Computed values

## ZrNbSb in I4/mmm, -1% isotropic strain within the (100) plane
PBEsol+DMFT results
electronic heat capacity coefficient γ: 3.801 mJ/(mol K²)

## A15 Cr3Si
PBEsol+DMFT results
electronic heat capacity coefficient γ: 7.772 mJ/(mol K²)

## NbAg4 in R-3m
PBEsol+DMFT results
electronic heat capacity coefficient γ: 5.690 mJ/(mol K²)

## Pt12CoNi2 in I4/m
PBEsol+DMFT results
electronic heat capacity coefficient γ: 93.66 mJ/(mol K²)

## LaY2Co4Sn2 in C2/m
PBEsol+DMFT results
electronic heat capacity coefficient γ: 53.712 mJ/(mol K²)

## Ti3FeCo2 in P4/mmm
PBEsol+DMFT results
electronic heat capacity coefficient γ: 27.828 mJ/(mol K²)

## Pt7Ni2 in P-31m, at 7.5 GPa
PBEsol+DMFT results
electronic heat capacity coefficient γ: 57.573 mJ/(mol K²)

## V3Ir2 in P4/mmm
PBEsol+DMFT results
electronic heat capacity coefficient γ: 14.065 mJ/(mol K²)

## Co4SiGe in Pmn2_1
PBEsol+DMFT results
electronic heat capacity coefficient γ: 33.708 mJ/(mol K²)

## Mo3FeAl2C2 in Cm
PBEsol+DMFT results
electronic heat capacity coefficient γ: 11.920 mJ/(mol K²)

## Ti5WRu4 in P4/mmm, under 8 GPa
PBEsol+DMFT results
electronic heat capacity coefficient γ: 12.81 mJ/(mol K²)

## MoW3O6 in R3
PBEsol+DMFT results
electronic heat capacity coefficient γ: 1.41 mJ/(mol K²)

## Ni5Au4 in I4/mmm
PBEsol+DMFT results
electronic heat capacity coefficient γ: 100.44 mJ/(mol K²)

## Co3Al2 in P4/mmm
PBEsol+DMFT results
electronic heat capacity coefficient γ: 37.375 mJ/(mol K²)

## Nb3Mo2CrC4N2 in C2/m
PBEsol+DMFT results
remark: not the ground state
electronic heat capacity coefficient γ: 20.92 mJ/(mol K²)

## Sc2Co3Cu2Au2 in Fmm2
PBEsol+DMFT results
electronic heat capacity coefficient γ: 68.094 mJ/(mol K²)